At the r2SCAN+rVV10 level, monoclinic InGaAsP (Cc) shows a unit cell volume of 381.3 Å³ and a number of formula units Z of 4. At the SevenNet-l3i5+D3(BJ) (machine-learned potential) level, SiS2-type BeBr$_{2}$ shows a volume of the unit cell (12 atoms) of 308.0 Å³ and a volume per atom of 25.67 Å³. According to SevenNet-0 (machine-learned potential), HfZrGe2O8 (Cm) has a volume of the conventional unit cell of 319.6 Å³ and a number of formula units Z of 2. According to PET-MAD-S 1.6 (machine-learned potential), rhombohedral Ag-In compound Ag$_{3}$In$_{2}$ (R-3m) has a unit-cell volume (hexagonal axes) of 297.8 Å³ and a number of atoms in the cell of 15. At the MACE-MPA-0 (machine-learned potential) level, tetragonal copper palladium antimonide Cu$_{3}$Pd$_{3}$Sb$_{2}$ (I-4m2) shows a cell volume V of 250.8 Å³ and a number of atoms in the cell of 16. At the LDA level, hexagonal Ti-Ga compound Ti$_{2}$Ga (P6$_{3}$/mmc) shows a unit cell volume of 90.24 Å³ and a number of formula units Z of 2. At the PET-OMAD-S (machine-learned potential) level, rhombohedral gallium aluminum phosphide Ga$_{3}$Al$_{5}$P$_{8}$ (R3m) shows a volume of the unit cell (hexagonal axes) of 976.0 Å³ and a number of formula units Z of 3. According to r2SCAN, InB3P2As2 (P3m1) has a volume of the conventional unit cell of 128.0 Å³ and a number of formula units Z of 1. According to LDA, tetragonal indium gallium nitride InGaN$_{2}$ (P-4m2) has a cell volume of 51.69 Å³ and a number of formula units Z of 1. According to SevenNet-l3i5 (machine-learned potential), tetragonal ScSiGeNbO$_{8}$ (I-4m2) has a volume of the unit cell (Z = 2) of 268.5 Å³ and a volume per atom of 11.19 Å³. According to PBE, PtS (P42/mmc) has a unit cell volume of 76.62 Å³, a number of atoms in the cell of 4 and a volume per atom of 19.16 Å³. According to PET-MAD-S 1.6 (machine-learned potential), tetragonal strontium ruthenium arsenide SrRu$_{2}$As$_{2}$ (I4/mmm) has a conventional cell volume (10 atoms) of 200.2 Å³. At the GFN1-xTB (tight binding) level, trigonal SiC (P3m1) shows a volume of the conventional unit cell of 70.81 Å³ and a number of atoms in the cell of 6. At the LDA level, tetragonal magnesium cadmium mercury telluride Mg$_{2}$CdHg$_{2}$Te$_{5}$ (I-4m2) shows a volume of the unit cell of 661.3 Å³ and a number of atoms in the cell of 20. At the PBE level, cubic SiC$_{7}$ (P-43m) shows a volume of the conventional unit cell (Z = 1) of 55.37 Å³. At the r2SCAN+rVV10 level, monoclinic KBrCl$_{2}$ (P2$_{1}$/c) shows a conventional cell volume of 930.6 Å³ and a number of atoms in the cell of 32.